DFT results

Task: estimate the GGA-PBEsol result for La2Rh3Zn [R-3m].
Answer: volume of the conventional unit cell (hexagonal axes, Z = 3) 329.2 Å³